{"formula": "Cd5SnS2Se4", "sg": "P3m1", "xc": "PBE+D3", "unit-cell volume [Å³]": 341.7, "number of formula units Z": 1}